DFT results

We ran r²SCAN+U shifted to the HSE06 gap on MnRhPuO6 (C2/c, No. 15) and found that its refractive index n for 589 nm light polarised at 10° to the c axis is 2.73, its refractive index at 589 nm nearly normal to the bc plane is 2.96 and its n$_b$(589 nm) is 3.82.